r2SCAN run on CaCu5-type ThNi5, Ni/Th site exchange, charge: 0 finished: energy to exchange two nearby atoms = 6.45 eV
r2SCAN run on corundum-type Mg4Ta2O9, Mg/Ta site exchange, charge: 0 finished: energy to exchange two nearby atoms = 2.09 eV